DFT results

Crystal; Space group; Theory; ħω_p [eV]; Root-mean-square Fermi velocity [×10⁵ m/s]; Resistivity–mean free path product (ρλ) [×10⁻¹⁶ Ω m²]; Lowest free-carrier plasma energy [eV]; Largest principal value of ω_p [eV]; Figure of merit ρλ along the optimal transport axis [×10⁻¹⁶ Ω m²]
EuSn; No. 63; r2SCAN meta-GGA; 2.44; 3.32; 30.6; 1.86; 2.85; 21.7